DFT results

[DFT (r2SCAN)] BaPtGa2 (space group Cmcm): unscreened Drude plasma energy = 3.90 eV, minimum unscreened plasma energy over polarizations = 2.96 eV, first (lowest) plasmon energy = 11.71 eV, −ε1/ε2 at 633 nm = 0.40, αs (opaque sample) = 43 %, visible light transmission (VLT) through a 10 nm film = 37 %
[DFT (r2SCAN)] AcRh(BO3)2 (space group R-3): ΔHf = -2.52 eV/atom
[DFT (r2SCAN)] thulium formate (Tm(HCO2)3) (space group R3m): conduction-band effective mass = 1.30 m_e
[r2SCAN+rVV10] Ag2MnSe3S (space group P2_1/c) (remark: the magnetic order is undecided): highest magnetic moment on any atom = 3.21 Bohr magnetons, spontaneous magnetization = 0.24 T, unsigned degree of spin polarisation at EF = 9 %, E(lowest non-FM order) − E(FM) = 0.0 meV per magnetic atom
[AM05] Cu2Al3 (space group P-3m1), Rh substituting for Cu, 1 in 18 (remark: doubtful: it includes the strain energy of another functional's geometry): substitutional energy = -2.53 eV
[r2SCAN with HSE06 band edges] 24R-silicon carbide, substitutional titanium on the silicon site (Ti(Si)), 3a site (0, 0, 0.29), most favorable growth conditions for the defect: ΔEf(q = 0) with the Fermi energy at the VBM = 2.43 eV
[hybrid DFT (HSE06)] KLaGeF6 (space group P3): ΔHf = -3.27 eV/atom
[DFT (r2SCAN)] ZrCo3Ga2 (space group P-3m1): D(EF) = 0.28 per eV per atom
[r2SCAN+U] CoCrV4O12 (space group P1): average Co Bader charge = 1.49 e, average Cr Bader charge = 1.95 e, average V Bader charge = 2.28 e, average O Bader charge = -1.05 e
[r2SCAN+rVV10] film of trigonal PtSe2(0001) on face-centered cubic Au(111): W_sep = 0.954 J/m2, closest atomic contact across the interface = 2.63 Å, V_CPD = -0.235 eV
[hybrid DFT (HSE06)] Zr6GaP2 (space group P-62m), under biaxial strain of +3% in the (0001) plane: calculated band-gap energy = 0.00 eV
[DFT-PBEsol] La3CoAl3Sn2 (space group P-62m): lowest zone-centre optic mode frequency (negative when imaginary) = 83.97 1/cm
[DFT (r2SCAN)] La3AgAl3 (space group C2/m): elastic modulus c11 = 93.1 GPa, elastic modulus c12 = 30.3 GPa, elastic modulus c13 = 34.3 GPa, elastic modulus c22 = 87.5 GPa, elastic modulus c23 = 26.7 GPa, elastic modulus c33 = 70.5 GPa
[r2SCAN shifted to the HSE06 gap] CsNaMgO2 (space group C2/c): nb(589 nm) = 1.77, index of refraction at 589 nm for light polarized 17° from the c-axis = 1.78, index of refraction at 12° to the a-axis for a wavelength of 589 nm = 1.80
[DFT (r2SCAN)] Y3Pd4Si4 (space group Immm): ΔHf = -1.00 eV/atom
[DFT (r2SCAN)] Sr2PdAgAl4 (space group Amm2): Sr 4d partial density of states at the Fermi level per eV per Sr atom = 0.48, Pd 4d partial density of states at the Fermi level per eV per Pd atom = 0.14, Ag 4d partial density of states at the Fermi level per eV per Ag atom = 0.053, Al 3p partial density of states at the Fermi level per eV per Al atom = 0.42
[DFT (r2SCAN)] wurtzite gallium nitride (space group P6_3mc), carbon–vacancy complex (C(N)–Va(N)): metastable (+2/+1) defect level above the top of the valence band = 0.36 eV, metastable (+1/0) defect level above the top of the valence band = 0.30 eV
[DFT (r2SCAN)] ZrRhGa (space group P6_3/mmc): R(450 nm) = 48 %, R(550 nm) = 52 %, R(633 nm) = 52 %, R(650 nm) = 54 %
[DFT (r2SCAN)] BaRuRhAs2 (space group I-4m2): zz component of the Ba electric-field-gradient tensor in its principal axis system = -9.63 ×10²¹ V/m², Ba quadrupolar asymmetry parameter ηQ = 0.00, absolute value of the nuclear quadrupole coupling constant of barium = 54.9 MHz, highest-frequency Ba NQR line = 27.5 MHz, zz component of the Ru electric-field-gradient tensor in its principal axis system = 0.59 ×10²¹ V/m², Ru quadrupolar asymmetry parameter ηQ = 0.00
[DFT (LDA)] YInPt2O7 (space group Imma): conduction-band effective mass = 1.99 m_e
[Stillinger-Weber (force field)] Cd3Zn3SeTe5 (space group P3m1): atomic volume = 30.0 Å³/atom
[hybrid DFT (HSE06)] monoclinic hafnia, lutetium–copper complex (Lu(Hf)–Cu(i)): (+2/+1) defect level above the top of the valence band = 0.85 eV, (+2/+1) defect level below the bottom of the conduction band = 4.83 eV, (+1/0) defect level above the top of the valence band = 2.68 eV, (+1/0) defect level below the bottom of the conduction band = 3.01 eV, (0/-2) defect level above the top of the valence band = 5.02 eV, (0/-2) defect level below the bottom of the conduction band = 0.66 eV
[r2SCAN + spin-orbit coupling] half-Heusler TbNiSb (space group F-43m) (remark: The undoped crystal's own electrons and holes change the coefficient by 10 μV/K or more up to 10¹⁹ per cm³ at 600 K and up to 10²⁰ at 900 K, and the second set's often at heavier doping and lower temperature too. Those values hang on the gap, and on giving electrons and holes the same relaxation time. In the DFT code and without spin-orbit coupling, HSE06 gives these bands a gap of 0.47 eV): σ/τ (undoped, 300 K) = 0.0015 ×10¹⁸ per Ω m s, σ/τ (undoped, 600 K) = 0.24 ×10¹⁸ per Ω m s, σ/τ (undoped, 900 K) = 1.6 ×10¹⁸ per Ω m s
[r2SCAN+rVV10] Ba8As5Te (space group I-4): elastic modulus c16 = 1.3 GPa
[r2SCAN+rVV10 with HSE06 band edges] cubic ScPtSb(110)/orthorhombic perovskite YScO3(100): ΔEv (ScPtSb relative to YScO3) = 4.09 eV, ΔEc (ScPtSb relative to YScO3) = -1.44 eV
[DFT (r2SCAN)] SrIrAl2 (space group R-3m): bulk resistivity times mean free path along the axis where the product is largest = 209 ×10⁻¹⁶ Ω m²
[r2SCAN+rVV10 with HSE06 band edges] cubic CaF2(110)/orthorhombic Sb2S3(100): ΔEv (CaF2 relative to Sb2S3) = -3.60 eV, ΔEc (CaF2 relative to Sb2S3) = 4.11 eV
[DFT (LDA)] ordered Mo0.75W0.25S0.25Se1.75 (space group Pm) (remark: doubtful: it includes the strain energy of another functional's geometry): ΔHf = -0.73 eV/atom
[DFT (r2SCAN)] Sc3NiGe3 (space group C2/m) (remark: metallic, and in good metals electrons carry most of the heat): Pugh's ratio B/G = 1.64, vl = 5.94 km s⁻¹, vt = 3.44 km s⁻¹, average speed of sound = 3.82 km s⁻¹, Debye temperature = 438 K, amorphous limit of the lattice thermal conductivity = 1.1 W/(m K)
[r2SCAN+U+rVV10] Sr2FeO3Br (space group P4/nmm): specific heat cv at 298 K = 0.419 J g⁻¹ K⁻¹
[HSE06 + spin-orbit coupling] yttrium tantalate (YTaO4) (space group P2_1/c), mobile holes (h⁺): maximum PF/τ at 300 K = 13 ×10¹⁰ W/(m K² s), maximum PF/τ at 600 K = 24 ×10¹⁰ W/(m K² s), maximum PF/τ at 900 K = 25 ×10¹⁰ W/(m K² s)
[r2SCAN+U] BaNi2(AsO4)2 (space group R-3): Pugh's ratio B/G = 1.54, vl = 4.97 km s⁻¹, vt = 2.94 km s⁻¹, average speed of sound = 3.25 km s⁻¹, Debye temperature = 412 K, amorphous limit of the lattice thermal conductivity = 1.1 W/(m K)